Calculated properties

According to HSE06, Ti2HfGeO8 (Imm2) (at the lattice parameters of HfSn2GeO8) has a theoretical Eg (direct) of 2.910 eV.
According to r2SCAN, WFe6O12 (R-3) has a magnetization M of 0.0 μB per atom.